CaAgSb (P63mc) by r2SCAN+rVV10 → √⟨u²⟩ per Cartesian component for Ca at 298 K 0.107 angstrom, √⟨u²⟩ per Cartesian component for Ag at 298 K 0.129 angstrom, √⟨u²⟩ per Cartesian component for Sb at 298 K 0.092 angstrom
MgBePb2P4 (magnesium beryllium lead phosphide) (I-4) by PET-OMat-S (machine-learned potential) → formation energy -0.06 eV/atom
Pd8GaSi2 (palladium gallium silicide) (C2/m) by r²SCAN → ρλ product along the least favorable axis 15.3 ×10⁻¹⁶ Ω m²
Ag2CuAlF6 (silver copper aluminum fluoride) (C2/m) by r²SCAN → hole effective mass at 12° from [10−1] 4.1 m₀, hole effective mass at 6° from [101] 9.7 m₀, hole effective mass along b 12 m₀
SrPb2SnBr8 (strontium lead tin bromide) (P2/m) by HSE06 → calculated E_gap 2.99 eV
ordered Ta0.5Nb0.5B2 (Pmmm) by PET-OMat-S (machine-learned potential) → relative energy E_rel (reference: P6/mmm ordering) 1.302 meV per atom
Rb2LaNpS4 (rubidium lanthanum neptunium sulfide) (P2/m) by r2SCAN+rVV10 → ⟨q_Bader⟩(Rb) 0.80 e, ⟨q_Bader⟩(La) 1.91 e, ⟨q_Bader⟩(Np) 1.90 e, ⟨q_Bader⟩(S) -1.35 e
L12 TaCo3 (Pm-3m) by r²SCAN → tantalum 5d density of states at the Fermi energy per eV per tantalum atom 0.11, cobalt 3d density of states at the Fermi energy per eV per cobalt atom 0.79
K2Hg2HfI6 (potassium mercury hafnium iodide) (C2/m) by r2SCAN+rVV10 → Vzz at the K nucleus 0.91 ×10²¹ V/m², quadrupole asymmetry parameter for potassium 0.02, K quadrupolar coupling constant CQ (absolute value) 1.33 MHz, highest K NQR frequency 0.663 MHz, Vzz at the Hf nucleus -1.70 ×10²¹ V/m²
CdSbP (C2) by r2SCAN+rVV10 shifted to the HSE06 gap → calculated onset energy in excess of the band gap Eg 0.75 eV, direct absorption onset at α = 10 μm⁻¹ 1.69 eV, direct optical absorption coefficient α at λ = 589 nm 26 per μm, ideal solar cell efficiency η (thickness L = 0.5 μm, direct absorption) 12.2 %
MoN2 (molybdenum nitride) (P-6m2), 10 GPa by PBEsol → frequency of the lowest Γ-point optical mode (negative values denote imaginary frequencies) 595.8 cm^-1, average lattice thermal conductivity at 300 K 195.7 W m⁻¹ K⁻¹, κL (⊥ c, 300 K) 179.4 W m⁻¹ K⁻¹, lattice thermal conductivity parallel to c (300 K) 228.2 W m⁻¹ K⁻¹, average lattice thermal conductivity of the isotopically pure crystal at 300 K 281.0 W m⁻¹ K⁻¹
Na2ScSbSe4 (P2/m) by rMS-RPBEl → average volume per atom 25.5 A^3/atom
Fe13Si3 (iron silicide) (Pm-3m) by r²SCAN → net spin moment 1.95 Bohr magnetons per atom
CsCl-type CoGa by r²SCAN → CIELAB lightness L* 74
double perovskite Sr2CoTeO6 by r²SCAN → formation energy -2.13 eV/atom
intermetallic Pd5Cu2Ga (Pbam) by r²SCAN → average interband contribution to Im(ε) in the 800–2500 nm range 52
intermetallic Pd3PtAu12 (P4/mmm) by r²SCAN → real permittivity ε′ at 633 nm -6.7, absorptive part ε2 of the complex permittivity for 633 nm light 14
Fr9Bi2Sb (francium bismuth antimonide) (Immm), -1.5% (010) biaxial strain by HSE06 → calculated Eg (direct) 0.469 eV, strain energy Es 0.431 meV per atom, ⟨σ∥⟩ (tension positive) -0.083 GPa
Mg6Pt (Cmcm) by r²SCAN (remark: metallic, and in good metals electrons carry most of the heat) → B/G ratio 1.83, longitudinal wave speed cL 4.95 km s⁻¹, transverse sound velocity 2.78 km s⁻¹, mean sound speed 3.10 km s⁻¹, TD 337 K, κL,min 0.78 W m⁻¹ K⁻¹
Cu4Ge2TeSSe4 (Cm), 1/1 superlattice by HSE06 → onset of the high-absorption region (α ≥ 10/μm) 1.472 eV, reflectivity R(λ = 589 nm) 34.08 %, index of refraction at 589 nm 3.281, extinction coefficient at 589 nm 1.258, index of refraction at 193 nm 2.309, extinction coefficient at 193 nm 1.569
SrCaZnSi3 (strontium calcium zinc silicide) (Fmmm) by r²SCAN → strontium 4d density of states at the Fermi energy per eV per strontium atom 0.57, calcium 3d density of states at the Fermi energy per eV per calcium atom 0.60, zinc 3d density of states at the Fermi energy per eV per zinc atom 0.011, silicon 3p density of states at the Fermi energy per eV per silicon atom 0.21
Tb5S7 (C2/m), (010) surface, ending in Tb5S7 over Tb5S7 by r²SCAN → vacuum work function 3.46 eV
intermetallic Sc3ZnGa2 (P-3m1), point defect H_i by r²SCAN → binding energy of a single interstitial H atom -0.08 eV, V(host + one H atom) − V(host) 0.8 Å³, total magnetic moment of the cell with one extra H atom relative to the pristine cell 0.00 Bohr magnetons
HgHfGeO5 (C2/c) by HSE06 → calculated smallest direct gap 3.62 eV, calculated band gap including spin-orbit coupling 3.51 eV, calculated Eg^dir (with SOC) 3.59 eV
Nd2US5 (neodymium uranium sulfide) (Pnma) by r²SCAN → shear modulus μ 41.5 GPa, Young's modulus 106 GPa, ν 0.27, theoretical density 6.23 g/cm³, bulk modulus of elasticity 76.5 GPa, universal anisotropic index 0.08
Y2SbO5 (P-1) by r2SCAN+rVV10 → average volume per atom 13.6 A^3/atom
L12 CoPt3 by PBEsol → current-weighted MFP at 300 K 12 nm, spin polarisation of the current towards the majority spin 31 %
MgPbZn4Te6 (magnesium lead zinc telluride) (P3m1) by PET-OMat-S+D3(BJ) (machine-learned potential) (remark: without LO-TO splitting) → maximum zone-center phonon frequency (no LO-TO splitting) 279 cm^-1
ScFe3Si2 (P6/mmm) by r²SCAN → formation energy -0.47 eV/atom
ZnIn4P4S (R3m), conduction electrons by r2SCAN with spin–orbit coupling → highest power factor normalised by the relaxation time at 900 K with a Seebeck coefficient of magnitude no less than 100 microvolts per K 6.2 ×10¹⁰ W/(m K² s)
Bi4CoFe3O12 (P1) by r2SCAN+U → ∂Eg/∂p -13.5 meV/GPa, calculated hydrostatic deformation potential of the gap (dE_g/dlnV) 1.43 eV, logarithmic volume derivative of the magnetic moment 0.19, bulk modulus of elasticity 106 GPa
ordered Ba0.5Sr0.5As (Cm) by r2SCAN+rVV10 → bulk modulus 40 GPa